At the r2SCAN level, low-temperature LaIr2Si2 shows a heat capacity Cp at 300 K of 115.0 J/(mol K), a specific heat (300 K) of 0.198 kJ/(kg K) and an electronic contribution to the heat capacity of 1.0 J/(mol K).
At the r2SCAN level, Rh2As in Fm-3m shows a heat capacity Cp at 300 K of 71.7 J/(mol K), a specific heat (300 K) of 0.255 kJ/(kg K) and an electronic contribution to the heat capacity of 0.6 J/(mol K).